DFT results

r2SCAN+rVV10 run on ScSbS3 (R-3, no. 148) finished: unit cell volume (hexagonal axes, 30 atoms) = 699.3 Å³, volume per atom = 23.31 Å³
BLYP run on filled skutterudite Os4LaSb12 finished: unit cell volume (Z = 2) = 892.2 Å³, volume per atom = 26.24 Å³
PET-OMat-S (machine-learned potential) run on MnAs2O6 (P-31m, no. 162) finished: unit cell volume (Z = 1) = 98.85 Å³
r2SCAN+rVV10 run on Cu2HgSiTe2Se2 (Fmm2) finished: unit cell volume (Z = 4) = 795.5 Å³
GGA-PBEsol run on Ca2Rh3Pt2B4 (Fmmm) finished: unit cell volume (Z = 4) = 605.8 Å³
r²SCAN run on NpPO4Cl (C2/m, no. 12) finished: unit cell volume = 420.8 Å³, number of atoms in the cell = 28, volume per atom = 15.03 Å³
GGA-PBEsol run on ZrSi4C5 (R3m, no. 160) finished: unit cell volume (hexagonal axes, 30 atoms) = 343.2 Å³
MS0 run on stannite SnCdAg2S4 finished: unit cell volume (Z = 2) = 395.6 Å³
GGA-PBEsol run on Zn2Au4Ce (I4/mmm, no. 139) finished: unit cell volume (Z = 2) = 254.0 Å³
r²SCAN run on cesium trifluorostannate (Pm-3m, no. 221) finished: unit cell volume (Z = 1) = 106.4 Å³
r²SCAN run on Y4Se3S2 (C2/m) finished: unit cell volume (18 atoms) = 461.5 Å³
optB88-vdW run on HfSnSSe3 (P3m1, no. 156) finished: unit cell volume (6 atoms) = 153.9 Å³